Calculated properties

When CuAu4Sn [C2/m] is calculated with PBEsol, the unit cell volume (Z = 2) is 205.9 Å³ and the volume per atom is 17.16 Å³.